Simulation summary

Crystal; Space group; Theory; Remark; Result
MnRhSb₆; C2/m, No. 12; r²SCAN; other calculations of this phase find no net moment; magnetic moment 2.00 μB/formula unit
Na2ZnTiSe4; I-42m; r2SCAN+rVV10; -; magnetic moment 0.00 μB per formula unit
MnCo₂Al₄; P4/mmm, No. 123; r²SCAN; "not the ground state; doubtful"; total spin moment 2.34 μB/formula unit
Cs₆K₂Zr₄Ti₁₂O₃₅Te; P1, No. 1; r²SCAN; -; total spin moment per formula unit 0.00 μB
strontium copper tellurate; I4/m, No. 87; r²SCAN; other calculations of this phase find no net moment; total magnetic moment per formula unit 1.0 μB
Lu₂GeI₂; R-3m, No. 166; r²SCAN; -; total spin moment 0.00 μB/formula unit
Cu₁₀Hg₃Zn₂Ge₅S₂₀; C2, No. 5; r²SCAN; -; total spin moment 0.00 μB/formula unit
CsAuSn₂; Fd-3m, No. 227; r²SCAN; -; magnetic moment 0.00 μB/formula unit
CaCo2O6; P-31m; r²SCAN; -; total magnetic moment 4.00 μB per formula unit
Mg4Ir4GaP; C2; r²SCAN; -; total spin moment per formula unit 0.00 μB
RuNiPtTi; F-43m; SOGGA; another spin order may be lower; total spin moment per formula unit 0.76 μB
KLi2CuMo2O8; P-3; r²SCAN; -; net magnetic moment 0.00 μB/formula unit